tetragonal InAg$_2$BS$_4$ (No. 82), vacancy on the indium sublattice ($\mathrm{V_{In}}$), optimal growth conditions for forming the defect by r2SCAN with HSE06 band edges => charge-state +2 formation energy (E$_F$ at the VB maximum) 1.38 eV, charge-state +1 formation energy (E$_F$ at the VB maximum) 1.09 eV, charge-state -1 formation energy (E$_F$ at the VB maximum) 2.95 eV, charge-state -2 formation energy (E$_F$ at the VB maximum) 4.35 eV, charge-state -3 formation energy (E$_F$ at the VB maximum) 5.32 eV
rhombohedral SnPbTe$_2$ (No. 166), vacancy on the lead sublattice ($\mathrm{V_{Pb}}$), optimal growth conditions for forming the defect by r2SCAN+rVV10 with HSE06 band edges => charge-state 0 formation energy (E$_F$ at the VB maximum) 0.27 eV, charge-state -1 formation energy (E$_F$ at the VB maximum) 0.27 eV, charge-state -2 formation energy (E$_F$ at the VB maximum) 0.27 eV
ilmenite-type TiMgO$_3$, oxygen self-interstitial ($\mathrm{O_{i}}$), optimal growth conditions for forming the defect by r2SCAN with HSE06 band edges (remark: further charges may be stable) => charge-state +1 formation energy (E$_F$ at the VB maximum) 1.70 eV, charge-state 0 formation energy (E$_F$ at the VB maximum) 3.07 eV, charge-state -1 formation energy (E$_F$ at the VB maximum) 6.76 eV
Cu2CdSiS4 (Pmn21), interstitial H, in the growth that favours it most by r2SCAN with HSE06 band edges => charge-state +1 formation energy (E$_F$ at the VB maximum) 0.84 eV, charge-state -1 formation energy (E$_F$ at the VB maximum) 3.30 eV